Simulation summary

indium monobismuthide (space group #129), isolated Mn solute atom | r2SCAN+rVV10 (remark: it replaces In) | solution energy at the solubility limit: 0.77 eV | solute relaxation volume: -5.8 Å³ per solute atom | solute magnetic moment: 4.5 Bohr magnetons
In2K3Br5 (space group #139), +1.12% shear strain between [110] and [001] | r2SCAN+SOC | calculated lowest direct bandgap: 2.031 eV
CaFeZrNbO7 (space group C2/c) | r2SCAN+U | electron DOS effective mass: 12 m0 | effective density of states in the conduction band at 300 K: 1e+21 cm⁻³ | energy separation to the next conduction band of the same spin: 0.00 eV | mh*: 5.5 m0 | valence-band density-of-states effective mass: 6.6 m0 | 300 K effective density of valence-band states NV: 4.2e+20 cm⁻³
MgZrPtPd (space group F-43m), (110) surface, 6.9 Å film | r2SCAN+D3(BJ)+SOC (remark: doubtful: it includes the strain energy of another functional's geometry) | specific surface energy: 1.78 J m⁻²
GaYPr8 (space group #164) | r2SCAN | density ρ: 6.04 g cm⁻³ | DOS(EF): 0.905 per eV per atom
In3HgBa (space group #107) | r2SCAN | maximum ρλ over the transport axes: 28.3 ×10⁻¹⁶ Ω m²
Al3Ni5 (space group #65), +1% biaxial strain in the (100) plane | PET-OMat-S (machine-learned potential) | wavenumber of the lowest-lying optical phonon at the Brillouin zone centre (negative if imaginary): 108.0 cm^-1
hexagonal diamond Sn (space group P63/mmc) | r2SCAN | incompressibility: 43 GPa [experimental value: Sn (I41/amd): bulk modulus = 52.9 GPa]